According to r2SCAN shifted to the HSE06 gap, In₅TlS₈ (space group Cm) has a refractive index for 589 nm light polarised parallel to the b-axis of 2.80, a refractive index at 50° from [001] at a wavelength of 589 nm of 2.81 and a refractive index for 589 nm light polarised at an angle of 37° to the a-axis of 2.84.
At the r2SCAN with HSE06 band edges level, the point defect Hf_Ba in HfBaN₂ (space group P4/nmm) (remark: further charges may be stable) shows a (2+/+) defect level above the top of the valence band of 2.00 eV.